Simulation summary

When GeMnRhRu (F-43m) is calculated with HSE12, the unit cell volume (Z = 4) is 217.0 Å³ and the volume per atom is 13.57 Å³.